First-principles data

| crystal | symmetry | theory | result |
|---|---|---|---|
| TiCo | R-3m | MACE-MPA-0 (machine-learned potential) | conventional cell volume (hexagonal axes) 80.55 Å³; number of formula units Z 3 |
| GaAlNP | R3m | PET-MAD-S 1.6 (machine-learned potential) | conventional cell volume (hexagonal axes, Z = 3) 185.6 Å³; volume per atom 15.46 Å³ |
| Al1 Nb5 W4 | #123 | DFT-r2SCAN | conventional cell volume (10 atoms) 168.3 Å³ |
| Hf1 Ru1 Si1 | #189 | DFT-r2SCAN | conventional cell volume (9 atoms) 139.6 Å³ |